Calculated properties

LaTeCl [Pnma] was studied in r²SCAN, where its magnetic moment equals 0.00 μB per formula unit. Within r2SCAN+rVV10, KAg3Te2 [C2/m] is found to have a magnetic moment of 0.00 μB per formula unit. Within HSE06, RbCuO [I4/mmm] is found to have a magnetic moment of 0.00 μB per formula unit. Within r²SCAN, AgVO3 [Cmcm] is found to have a magnetic moment of 0.00 μB per formula unit. Zn2CrSe3 [Imm2] was studied in r²SCAN, where its magnetic moment equals 4.00 μB per formula unit. Within LDA+U, YBaCuCrO5 [P4mm] (remark: another spin order may be lower) is found to have a magnetic moment of 3.20 μB per formula unit. Within r²SCAN, CsHg2AlF6 [Pmmm] is found to have a magnetic moment of 0.00 μB per formula unit. CoZn5O6 [P3m1] was studied in PBEsol (remark: another spin order may be lower), where its magnetic moment equals 3.03 μB per formula unit. KCaCrO4F [P21/c] was studied in r²SCAN, where its magnetic moment equals 0.00 μB per formula unit. Co3Ni [Pm-3m] was studied in r²SCAN, where its magnetic moment equals 6.27 μB per formula unit.